First-principles data

Formula, Space group, Case, Functional, Remark, Result
AgGa3Al, P63mc, "neutral Ag vacancy, 40-atom cell, from the pure elements", mBEEF, doubtful: it includes the strain energy of another functional's geometry, formation enthalpy 0.41 eV
O8ScSe2V, #14, "vanadium antisite on the Sc site, in the growth regime where the defect forms most readily", r2SCAN with HSE06 band edges, -, formation energy in the +2 charge state with the Fermi level at the valence band maximum -1.72 eV; formation energy in the +1 charge state with the Fermi level at the valence band maximum -0.78 eV; formation energy in the 0 charge state with the Fermi level at the valence band maximum 1.05 eV; formation energy in the -1 charge state with the Fermi level at the valence band maximum 4.13 eV
IrMgRuTi, #216, -1% biaxial strain parallel to (111), DFT (PBEsol), -, minimum optical phonon frequency ω_min at the Γ point (imaginary modes negative) 162.0 cm-1
LiMgPdSb, F-43m, -, r2SCAN meta-GGA, -, ω_p 2.25 eV; Fermi-surface rms average of v_F 5.79 ×10⁵ m/s; product of resistivity and mean free path 62.5 ×10⁻¹⁶ Ω m²
GaN, #186, "Co interstitial migration, wurtzite, q = +1, unpaired electrons: 2", r2SCAN meta-GGA, -, migration energy in the (0 0 1) plane 1.07 eV; 3D migration energy E_m (upper bound) 1.56 eV
As2BaIn4, #12, -, r2SCAN meta-GGA, -, V/N 28.6 Å3/atom
Mn3V2, #139, -, r2SCAN meta-GGA, "doubtful: a missing or small moment may come from starting with too little spin, or none", minimum optical phonon frequency ω_min at the Γ point (imaginary modes negative) 119.0 cm-1
NaLiMgCl4, Imma, -, r2SCAN meta-GGA, -, calculated band gap 5.93 eV
Zr5TiIr6, C2/m, -, r2SCAN meta-GGA, -, minimum Ti–Ir interatomic distance 2.65 Å; minimum Zr–Ir interatomic distance 2.69 Å
C9H10ClNO2, #2, -, r2SCAN+rVV10, -, minimum H–O interatomic distance 0.98 Å; minimum H–N interatomic distance 1.03 Å; minimum C–H interatomic distance 1.08 Å; minimum C–N interatomic distance 1.33 Å; minimum C–O interatomic distance 1.34 Å; nearest-neighbour spacing d(C–C) 1.37 Å
B20 GeRu, -, -, DFT (PBEsol), without LO-TO splitting, ω_max(Γ) 300 cm-1
ScGa2, Imma, "(011) surface, ending in ScGa over Ga", r2SCAN meta-GGA, -, specific surface energy 1.24 J m⁻²